Simulation summary

[r2SCAN] Ca2MgS3 (Pnma, #62): unit cell volume = 550.3 Å³, number of formula units Z = 4
[SevenNet-0 (machine-learned potential)] tristrontium dibismuthide (Sr3Bi2) (P-3m1, #164): unit cell volume = 207.1 Å³, number of atoms in the cell = 5, volume per atom = 41.41 Å³
[r2SCAN] Cu3NbSe3Te (R3m, #160): unit cell volume (hexagonal axes) = 567.1 Å³, number of formula units Z = 3
[r2SCAN] Ti4AlC2Se (P-6m2, #187): unit cell volume (Z = 1) = 109.8 Å³
[PBEsol] Ta2MoCN2 (Pm, #6): unit cell volume (Z = 1) = 66.73 Å³
[PBE] SrMg2Bi2 (P-3m1): unit cell volume (Z = 1) = 163.4 Å³
[PBEsol] TiTaMo4 (F-43m, #216): unit cell volume (24 atoms) = 397.3 Å³
[r2SCAN+rVV10] Ta2WReS2 (P4mm, #99): unit cell volume (6 atoms) = 97.68 Å³